Simulation summary

- CrVB₂ in Cm, monoclinic: DFT (LDA) (remark: doubtful: it includes the strain energy of another functional's geometry) formation enthalpy -0.75 eV per atom
- Co₂W in C2/m, monoclinic: SCAN+rVV10 (remark: doubtful: it includes the strain energy of another functional's geometry) formation enthalpy 0.18 eV per atom
- Ti5Se4 in I4/m: DFT-r2SCAN formation enthalpy -1.18 eV per atom
- SrAg2In6 in P4/mmm: DFT-r2SCAN formation enthalpy -0.17 eV per atom
- Ni2AuPb in P4/mmm: DFT (LDA) formation enthalpy 0.11 eV per atom
- copper(I) oxide (Cu₂O) in P4₂/mnm, tetragonal: DFT (LDA) (remark: doubtful: it includes the strain energy of another functional's geometry) formation enthalpy -0.37 eV per atom; vs measured: Cu2O (Pn-3m): formation enthalpy -40 kcal/mol
- Zr4MnFe3 in P4/mmm: DFT-r2SCAN formation enthalpy -0.02 eV per atom
- NpHg₂O₄ in P-1, triclinic: r2SCAN+rVV10 formation enthalpy -1.83 eV per atom
- MgBaGeS₄ in P2₁/m, monoclinic: r2SCAN+rVV10 formation enthalpy -1.38 eV per atom
- SnV2O6 in P42/mnm: DFT-r2SCAN formation enthalpy -2.35 eV per atom
- RbBeBF₆ in Pm, monoclinic: DFT-r2SCAN formation enthalpy -3.23 eV per atom
- Pb₃SeTe₂ in C2/c, monoclinic: DFT (LDA) (remark: doubtful: it includes the strain energy of another functional's geometry) formation enthalpy -0.39 eV per atom